Calculated properties

B8 MgTe, Co_Mg | r²SCAN+rVV10 with HSE06 band edges | zero-phonon line for hole capture in charge state -1 1.09 eV | reorganisation energy λ for hole capture by a centre of charge -1 0.25 eV | average vibrational quantum for hole capture by a center of charge -1 21 meV | lower bound on the HR factor for hole capture at charge -1 11.7 | classical activation barrier to radiationless hole capture at a centre of charge -1 0.69 eV | peak photon energy emitted if hole capture by the -1 charge state is radiative 0.83 eV
Li3Sr2NbP4 (space group P-3m1), temperature: 300 | r2SCAN meta-GGA | lattice thermal conductivity along the most conductive direction at 300 K (BTE, r2SCAN) 4.11 W m⁻¹ K⁻¹ | directionally averaged lattice thermal conductivity κl at 300 K for a monoisotopic composition (Peierls–Boltzmann equation, r2SCAN) 3.49 W m⁻¹ K⁻¹ | four-phonon contribution to the total scattering rate of heat-carrying phonons at 300 K (BTE, r2SCAN) 5.2 % | r2SCAN BTE mean free path Λ50 at 50% thermal conductivity accumulation at 300 K 55.6 nm | aa component of the lattice thermal conductivity tensor at 300 K (BTE with r2SCAN force constants) 3.15 W m⁻¹ K⁻¹ | phonon thermal conductivity along b at 300 K from r²SCAN Boltzmann transport calculations 3.15 W m⁻¹ K⁻¹
Fe2Ni8Sn (space group C2/m) | r2SCAN meta-GGA | EFG Vzz (Fe) -0.52 ×10²¹ V/m² | EFG asymmetry parameter η at the Fe site 0.73 | EFG Vzz (Sn) -2.81 ×10²¹ V/m² | EFG asymmetry parameter η at the Sn site 0.55
CuSc2Se4 (space group Fd-3m) | r2SCAN meta-GGA | EFG asymmetry parameter η at the Se site 0.00
Ag3Bi3MnSe8 (space group R-3m) | r²SCAN+rVV10 | magnetic moment on the manganese atom 3.81 μB
monoclinic SiOF2 (space group P21, no. 4) | r²SCAN+rVV10 | electron effective mass along the b axis 0.57 m_0 | conduction-band effective mass along a 0.58 m_0 | electron effective mass along [001] 0.59 m_0
monoclinic IrYb2Ge2 (space group C2/m, no. 12) | r2SCAN meta-GGA | dNN(Ir–Ge) 2.46 Å | dNN(Yb–Ge) 2.99 Å
tetragonal ordered In0.5Ga0.5As (space group I-42d, no. 122) | r²SCAN+rVV10 and r²SCAN | peak electromechanical coupling k² of the shear thickness mode 0.2 % | maximum clamped-film piezoelectric constant e31,f 0.13 C/m² | energy-harvesting figure of merit FOM_max 0.1 GPa
C49 HfSi2 (space group Cmcm) | r2SCAN meta-GGA | thermal pressure slope ∂Pth/∂T along a at 300 K 3.9 MPa/K | thermal pressure coefficient along the b axis at 300 K 3.0 MPa/K | c-axis thermal pressure coefficient at 300 K 3.6 MPa/K
C12H16CaK2N12O16 (space group C2/m), Ba on K's site, in equilibrium with the phases into which the crystal would decompose | r²SCAN+rVV10 with HSE06 band edges (remark: further charges may be stable) | defect formation energy at mid-gap 0.25 eV
monoclinic ordered Si0.5Ge0.5SSe (space group C2/m, no. 12), 1 + 1 superlattice | HSE06+D3 | V/N 28.9 A^3/atom
orthorhombic CdSrGe (space group Pnma, no. 62), electrons | HSE06+SOC | maximum PF/τ at 900 K with a Seebeck coefficient of at least 100 μV/K in magnitude 52 ×10¹⁰ W/(m K² s)
cubic CoSe2 (space group Pa-3, no. 205) | r²SCAN+SOC | Co orbital magnetic moment (spin quantization axis along a) 0.044 μB | Se orbital magnetic moment (spin quantization axis along a) 0.004 μB
orthorhombic Ga3Co4Zr2 (space group Cmce, no. 64) | r²SCAN+SOC | Zr orbital magnetic moment (spin quantization axis along a) -0.003 μB
hexagonal Ru7Ta (space group P-6m2, no. 187), Ru and Ta on each other's sites, charge: 0 | r2SCAN meta-GGA | antisite pair formation energy (nearby sites) -0.22 eV
alpha-GeSe (space group Pnma), Br on Se's site, in the growth that favours it most | r²SCAN+rVV10 with HSE06 band edges | formation energy E_f of the defect with charge +1 for a Fermi level at the top of the valence band 0.37 eV | formation energy E_f of the defect with charge -1 for a Fermi level at the top of the valence band 2.81 eV
Fm-3m NaCl(110) on P63/mmc MoTe2(0001) | r²SCAN+rVV10 | separation work 0.244 J/m2 | minimum interfacial distance 3.39 Å | dipole potential step across the interface 0.196 eV
C11H8Br3HgN3O (space group C2/m) | r²SCAN+rVV10 shifted to the HSE06 gap | long-wavelength refractive index 1.92 | high-frequency dielectric constant 3.67 | 589 nm refractive index 2.00 | long-wavelength Δn 0.412 | birefringence at a wavelength of 589 nm 0.487 | νd 13
trigonal ordered Hg0.25Zn0.75S0.25Te0.75 (space group P3m1, no. 156), (11-20) face, 10.6 Å film | BEEF-vdW | surface ionisation energy 5.30 eV
B2 IrTi, (1 1 1) face, terminated by a half layer of Ti over Ir | r2SCAN meta-GGA | surface formation energy 1.67 J/m2
hexagonal AuMgP (space group P63/mmc, no. 194) | TM | DOS within ~0.2 eV of EF 0.225 states/eV per atom
tetragonal ordered Ir2Ge0.5Si0.5 (space group P4/mmm, no. 123), on the lattice of Ni4GeSi | HSE06 hybrid DFT | computed band gap 0.00 eV
monoclinic SnZnCu2Se3Te (space group Cm, no. 8), +2.4% biaxial strain in the (001) plane, other dimensions held | PET-MAD-S 1.6 (machine-learned potential) | lowest optical phonon frequency at Γ (imaginary shown as negative) 62.58 1/cm
monoclinic AlGaS2Se (space group Cm, no. 8) | DFT-LDA (remark: without LO-TO splitting) | highest-frequency Γ mode without LO–TO splitting 496 1/cm